r2SCAN predicts that Eu4N2HBr (R-3m, #166) has a colour CIELAB (L*) of 49, a colour CIELAB (a*) of -3, a colour CIELAB (b*) of -6 and a colour CIELAB (C*) of 7.
r2SCAN predicts that AgPd2Sr5 (I4/mcm, #140) has a volume of 33.1 Å³ per atom.
HSE06 predicts that Ba3Hf2O5S2 (I4/mmm) has a theoretical least direct gap of 3.77 eV, a theoretical band gap with spin-orbit coupling of 3.62 eV and a theoretical least direct gap with spin-orbit coupling of 3.62 eV.
r²SCAN+rVV10 predicts that manganese disulfide (P21/m, #11) has a nearest neighbours (Mn–S) of 2.33 Å.
r²SCAN + spin-orbit coupling predicts that valence-band holes in Tl3SbS3 (R3m, #160) (remark: The undoped crystal's own electrons and holes change the coefficient by 10 μV/K or more up to 10¹⁸ per cm³ at 900 K, and the second set's often at heavier doping and lower temperature too. Those values hang on the gap, and on giving electrons and holes the same relaxation time. r2SCAN usually makes a gap too narrow. HSE06 gives these bands a gap of 1.58 eV) has a highest power factor over relaxation time (with a coefficient of at least 100 microvolt per K, 300 K) of 14 ×10¹⁰ W/(m K² s).
r²SCAN+rVV10 with HSE06 band edges gives NaInSe2 (10-11) [R-3m] on a Sm2O2Te (101) [I4/mmm] substrate (remark: 4f levels left out) a valence offset (film less substrate) of -1.47 eV and a conduction offset (film less substrate) of -1.71 eV.
r2SCAN gives Lu5Tc2O12 (C2/m) a mean Bader basin volume (Lu) of 11.9 Å³, a mean Bader basin volume (Tc) of 9.6 Å³ and a mean Bader basin volume (O) of 13.1 Å³.
HSE06 gives Sr3BaAsSe2I (Pm, #6) a volume of 34.5 Å³ per atom.